Simulation summary

formula, space group, case, functional, remark, result
Pd2HfSn, Pmmn, -, r²SCAN, -, computed SOC-corrected band gap 0.00 eV
BaGeV2O8, P-3, for T = 300 K, r²SCAN, -, cutoff frequency for 50% of the phonon heat transport in 100 nm grains 97 cm-1; cutoff frequency for 90% of the phonon heat transport in 100 nm grains 368 cm-1
ordered Mg0.4Zn0.6Se0.2S0.8, I-4m2, "bands: hse06, direction: fastest, kelvin: 300, field: 100, length: 50, screening: 0.0904", "ensemble Monte Carlo (on r²SCAN's valleys corrected by HSE06, with an input set by hand)", with an input chosen by hand, average electron velocity over the first 50 nm at 100 kV/cm 1.63 10⁷ cm/s; Monte Carlo electron mobility along the field 330 cm2/V·s
YMg (110) grown on ZrS3 (001), -, -, r²SCAN+rVV10, this method failed a lab check: work of separation, W_sep 2.77 J m⁻²
Th3HgC, Pm-3m, -, r²SCAN, -, number of electrons in occupied 6d states per Th atom 2.8; occupied Th 6d band centre relative to EF -1.90 eV; number of electrons in occupied 5f states per Th atom 0.5; occupied Th 5f band centre relative to EF -1.58 eV; number of electrons in occupied 5d states per Hg atom 9.8; occupied Hg 5d band centre relative to EF -7.19 eV
(11-20)-oriented BaPt surface, P6_3/mmc, t_film = 7.5 Å, SCAN+rVV10, -, workfunction 2.6 eV
Cs3NpS4, Cmmm, -, r²SCAN+rVV10, -, electron density-of-states effective mass 3.7 m_0; electron effective density of states (Nc) at 300 K 1.8e+20 cm^-3; CB1–CB2 separation within the CBM spin channel 0.03 eV; hole effective mass 3.7 m_0; density of states effective mass of holes 5.1 m_0; Nv at 300 K 2.9e+20 cm^-3
bulk Janus 2H-MoSeS, -, -, r²SCAN, -, Fröhlich binding energy for holes 1 meV; electron Fröhlich polaron binding energy 1 meV